According to r²SCAN, rhombohedral RbAgF₆ (R3̄) has a volume of the conventional unit cell (hexagonal axes) of 374.9 Å³ and a number of atoms in the cell of 24.